Simulation summary

SrCa3Cu2 (No. 12) by DFT (r2SCAN) => mean Bader charge on strontium atoms 1.07 e, mean Bader charge on calcium atoms 0.81 e, mean Bader charge on copper atoms -1.70 e
Sr3BiO3Cl3 (No. 62) by DFT (r2SCAN) => mean Bader charge on strontium atoms 1.63 e, mean Bader charge on bismuth atoms 1.70 e, mean Bader charge on oxygen atoms -1.36 e, mean Bader charge on chlorine atoms -0.84 e